formula, space group, theory, result
Ag₃IO₆, C2/m, r2SCAN with spin–orbit coupling, spin-orbit-induced spin splitting in the valence band 0.00 meV; α (VB spin splitting) 0.00 eV Å; spin-orbit-induced spin splitting in the conduction band 0.00 meV; spin-splitting parameter α of the conduction band 0.00 eV Å
BiAsO₄, Cmcm, r2SCAN with spin–orbit coupling, spin-orbit-induced spin splitting in the valence band 0.00 meV; α (VB spin splitting) 0.00 eV Å; spin-orbit-induced spin splitting in the conduction band 0.00 meV; spin-splitting parameter α of the conduction band 0.00 eV Å
WTeSe, P6̄m2, r2SCAN with spin–orbit coupling, spin-orbit-induced spin splitting in the valence band 420 meV; spin-orbit-induced spin splitting in the conduction band 24 meV
C₁₈H₂₀N₈O₂Pd, P1̄, r2SCAN with spin–orbit coupling, spin-orbit-induced spin splitting in the valence band 0.00 meV; α (VB spin splitting) 0.00 eV Å; spin-orbit-induced spin splitting in the conduction band 0.00 meV; spin-splitting parameter α of the conduction band 0.00 eV Å